Calculated properties

Compound	Space group	System	Theory	Remark	Result
wurtz-stannite AgCd2GaSe4	Pmn2_1	-	r2SCAN and r2SCAN+rVV10	signs depend on the cell's orientation	Pockels coefficient (r33) 4.03 pm/V; Pockels coefficient (r23) -1.97 pm/V; Pockels coefficient (r13) -1.89 pm/V; Pockels coefficient (r51) -1.84 pm/V; Pockels coefficient (r42) -1.75 pm/V
Ba2PdGe2	C2/m	-	r2SCAN	-	plasma frequency 2.05 eV; rms Fermi velocity 3.37 ×10⁵ m/s; resistivity times mean free path 42.3 ×10⁻¹⁶ Ω m²; lowest plasma frequency 0.84 eV; highest plasma frequency 2.67 eV; resistivity times mean free path along best axis 26.0 ×10⁻¹⁶ Ω m²
LaZrTaN3	P2_1/m	P dopant on a N site (P_N) (4-fold site), 1 in every 12 substituted	optPBE-vdW	-	substitution energy 2.49 eV
C2H3N5O2	P212121	-	r2SCAN+rVV10	-	mean Bader charge (C) 1.06 e; mean Bader charge (H) 0.36 e; mean Bader charge (O) -0.56 e; mean Bader charge (N) -0.42 e
Y3Si4	Cmcm	-	r2SCAN	-	interband ε2 (0.5 eV) 37; interband ε2 (0.75 eV) 28; interband ε2 (1 eV) 24; interband ε2 (1.25 eV) 26; interband ε2 (1.5 eV) 33; interband ε2 (2 eV) 20
Ag2ZnSiTe4	I-4	-	r2SCAN+rVV10	-	field gradient Vzz (Te) 40.5 ×10²¹ V/m²; field gradient's asymmetry (Te) 0.36
molybdenite (MoS2)	P6_3/mmc	As dopant on a Mo site (As_Mo)	r2SCAN+rVV10 with HSE06 band edges	-	zero phonon line (electron capture at charge 0) 1.10 eV; relaxation energy (electron capture at charge 0) 0.06 eV; emission peak if radiative (electron capture at charge 0) 1.05 eV; emission width at 300 K (electron capture at charge 0) 0.13 eV
MgPd6Au2	P4_2/mnm	-	HSE06	-	theoretical band gap 0.00 eV
film of Fm-3m TaN(100) on Fm-3m Co(111), lattice match 2	-	-	r2SCAN+rVV10	-	work of separation 3.14 J/m²; shortest distance across 2.47 Å; contact potential -1.97 eV
GaTeCl	Pnnm	-	r2SCAN+rVV10	-	field gradient Vzz (Ga) 1.57 ×10²¹ V/m²; field gradient's asymmetry (Ga) 0.23; quadrupole coupling size (Ga) 6.49 MHz; highest NQR line (Ga) 3.27 MHz; field gradient Vzz (Te) -21.4 ×10²¹ V/m²; field gradient's asymmetry (Te) 0.10
LaMgAuSi2	I-4m2	-	r2SCAN	-	field gradient Vzz (La) 4.27 ×10²¹ V/m²; field gradient's asymmetry (La) 0.00; quadrupole coupling size (La) 21.2 MHz; highest NQR line (La) 4.55 MHz; field gradient Vzz (Mg) -0.93 ×10²¹ V/m²; field gradient's asymmetry (Mg) 0.00
orthorhombic SnWO4	-	-	r2SCAN + spin-orbit coupling	The undoped crystal's own electrons and holes change the coefficient by 10 μV/K or more up to 10¹⁸ per cm³ at 900 K, and the second set's often at heavier doping and lower temperature too. Those values hang on the gap, and on giving electrons and holes the same relaxation time. r2SCAN usually makes a gap too narrow. HSE06 gives these bands a gap of 2.05 eV	undoped conductivity over relaxation time (a, 900 K) 0.0033 ×10¹⁸ per Ω m s; undoped conductivity over relaxation time (b, 900 K) 0.00045 ×10¹⁸ per Ω m s; undoped conductivity over relaxation time (c, 900 K) 0.0017 ×10¹⁸ per Ω m s